When monoclinic In3GaScAlP6 (No. 5) is calculated with r²SCAN, the unit cell volume is 573.4 Å³, the number of atoms in the cell is 24 and the volume per atom is 23.89 Å³. We ran r²SCAN on monoclinic Mo3S4 (No. 8) and found that its unit cell volume is 255.8 Å³ and its number of formula units Z is 2. We ran DFT-LDA on Pt7Au (Fm-3m) and found that its unit cell volume (32 atoms) is 481.5 Å³. We ran SevenNet-l3i5 (machine-learned potential) on hexagonal Zn2Al2O5 (No. 194) and found that its unit cell volume is 190.3 Å³ and its number of formula units Z is 2.